Simulation summary

Compound	Method	Remark	Result	lab value
TaN (11$\bar{2}$0) (P$\bar{6}$m2)/Ca$_{2}$GeO$_{4}$ (010) (Pnma) stack	r2SCAN+rVV10 with HSE06 band edges	this method failed a lab check: a barrier's change between two metals on one substrate	Schottky barrier to the conduction band 0.94 eV; Schottky barrier to the valence band 4.51 eV	-
Pt$_{2}$Si (100) (I4/mmm)/SrAs (10$\bar{1}$0) (P$\bar{6}$2m) stack	r2SCAN+rVV10 with HSE06 band edges	this method failed a lab check: a barrier's change between two metals on one substrate	Schottky barrier to the conduction band 0.07 eV; Schottky barrier to the valence band 0.51 eV	-
Pmmn Cu3Al(100) on P21/m ZrS3(001)	r2SCAN+rVV10 with HSE06 band edges	this method failed a lab check: a barrier's change between two metals on one substrate	Schottky barrier to the conduction band 0.20 eV; Schottky barrier to the valence band 1.76 eV	-
In (110) (I4/mmm)/ZnS (100) (F$\bar{4}$3m) stack	r2SCAN+rVV10 with HSE06 band edges	this method failed a lab check: a barrier's change between two metals on one substrate	Schottky barrier to the conduction band 1.31 eV; Schottky barrier to the valence band 2.10 eV	In on ZnS: Schottky barrier for electrons = 1.5 eV (300 K, n-type; average where reported values spread)
Ni$_{3}$P (110) (I$\bar{4}$)/MgPSe$_{3}$ (0001) (R$\bar{3}$) stack	r2SCAN+rVV10 with HSE06 band edges	this method failed a lab check: a barrier's change between two metals on one substrate	Schottky barrier to the conduction band 1.04 eV; Schottky barrier to the valence band 1.97 eV	-
HfTe$_{3}$ (001) (P2$_{1}$/m)/InF$_{3}$ (01$\bar{1}$2) (R$\bar{3}$c) stack	r2SCAN+rVV10 with HSE06 band edges	this method failed a lab check: a barrier's change between two metals on one substrate	Schottky barrier to the conduction band 0.605 eV; Schottky barrier to the valence band 5.83 eV	-
PdCu contact to 4H-SiC (0001)	r2SCAN with HSE06 band edges	this method failed its lab check	Schottky barrier to the conduction band 1.60 eV; Schottky barrier to the valence band 1.53 eV	-
SnO$_{2}$ (110) with an Au (111) overlayer	r2SCAN+rVV10 with HSE06 band edges	-	Schottky barrier to the conduction band 0.0104 eV	Au on SnO2: Schottky barrier for electrons = 0.98 eV (298 K, photoresponse)
C2/m NbTe2(10-1) on I-42d AgAlTe2(110)	r2SCAN+rVV10 with HSE06 band edges	this method failed a lab check: a barrier's change between two metals on one substrate	Schottky barrier to the conduction band 1.27 eV; Schottky barrier to the valence band 0.692 eV	-
PtSi (011) (Pnma)/Sr$_{2}$NBr (0001) (R$\bar{3}$m) stack	r2SCAN+rVV10 with HSE06 band edges	this method failed a lab check: a barrier's change between two metals on one substrate	Schottky barrier to the conduction band 1.51 eV; Schottky barrier to the valence band 1.37 eV	-
Ag (110) (Fm$\bar{3}$m)/PbF$_{2}$ (111) (Fm$\bar{3}$m) stack, fit 2	r2SCAN+rVV10 with HSE06 band edges	this method failed a lab check: a barrier's change between two metals on one substrate	Schottky barrier to the conduction band 1.68 eV; Schottky barrier to the valence band 3.75 eV	-